Simulation summary

1. Co3PdNi2 (P-6m2): PBEsol+DMFT Sommerfeld coefficient 157.92 mJ/(mol K²)
2. Cu3Au-type PtNi3: PBEsol+DMFT Sommerfeld coefficient 38.684 mJ/(mol K²)
3. VCo5(010) (Cmmm), 10.5 Å film: PBEsol+DMFT Sommerfeld coefficient 55.338 mJ/(mol K²)
4. MnAl2Ge(001) (Cmcm), 3.9 Å film: PBEsol+DMFT Sommerfeld coefficient 11.480 mJ/(mol K²)
5. NiCu4 (I4/m), (110) surface, 4.0 Å film: PBEsol+DMFT Sommerfeld coefficient 10.590 mJ/(mol K²)
6. FePdS2 (P-6m2), on the lattice of VPdS2: PBEsol+DMFT Sommerfeld coefficient 22.120 mJ/(mol K²)
7. NbZrAg (I4mm): PBEsol+DMFT Sommerfeld coefficient 5.472 mJ/(mol K²)
8. Co2Pb5 (R-3m), on the lattice of Pt2Pb5: PBEsol+DMFT Sommerfeld coefficient 21.490 mJ/(mol K²)